{"compound": "Zn5SSe3Te", "space_group": "R3m, No. 160", "method": "GW (G0W0@r²SCAN)", "theoretical smallest direct gap [eV]": 1.632}
{"compound": "K3TaS4", "space_group": "Pnma", "method": "r²SCAN+rVV10", "elastic constant (C44) [GPa]": 8.7, "elastic constant (C55) [GPa]": 9.6, "elastic constant (C66) [GPa]": 10.2}
{"compound": "TlBa2PuO6", "space_group": "C2/m, No. 12", "method": "DFT-r2SCAN", "electron density of states mass [m_e]": 2.7, "effective density of conduction states at 300 K [per cm³]": 1.1e+20, "distance to the next conduction band of its spin [eV]": 0.10, "hole mass [m_e]": 2.3, "hole density of states mass [m_e]": 3.1, "effective density of valence states at 300 K [per cm³]": 1.4e+20}
{"compound": "Ti2NbAu2B4", "space_group": "P-3", "method": "DFT-r2SCAN", "density [g/cm³]": 9.81, "energy above competing phases [meV/atom]": 74, "cohesive energy [eV/atom]": 6.00, "states at Fermi level [per eV per atom]": 0.43}